DFT results

Sr₂CaPd [Pnma, #62] by r2SCAN → conventional cell volume (16 atoms) 588.0 Å³
HfZr₃O₄S₂Te₂ [P1, #1] by LDA → unit cell volume 195.5 Å³, number of formula units Z 1
TiNb₂CN₂ [Amm2, #38] by r2SCAN → volume of the conventional unit cell 128.8 Å³, number of formula units Z 2
LuAg [Pm-3m] by r2SCAN → unit-cell volume (2 atoms) 44.24 Å³